Calculated properties

Within r2SCAN meta-GGA, Zr2Be2Cd [Cmmm] is found to have a number of electrons in occupied 4d states per Zr atom of 3.0, a zirconium 4d band centre (filled states only, Fermi level at zero) of -1.32 eV, a number of electrons in occupied 4d states per Cd atom of 9.9 and a cadmium 4d band centre (filled states only, Fermi level at zero) of -8.65 eV.